{"compound": "Zr6PdZn", "space_group": "Pm-3", "method": "PBEsol with the coupling to phonons", "Sommerfeld coefficient [mJ/(mol K²)]": 49.53}
{"compound": "CaGa2Mg4", "space_group": "P4_2/mnm, no. 136", "method": "PBEsol with the coupling to phonons", "Sommerfeld coefficient [mJ/(mol K²)]": 15.56}